crystal & symmetry & functional & result \\
\hline
Co$_{2}$Ag$_{2}$Cu intermetallic & No. 160 & EAM (force field) & unit-cell volume (hexagonal axes, Z = 3) 209.2 Å³ \\
barium silver antimonide (BaAgSb) & No. 109 & PET-MAD-S 1.6 (machine-learned potential) & unit cell volume 384.4 Å³; number of atoms in the cell 12 \\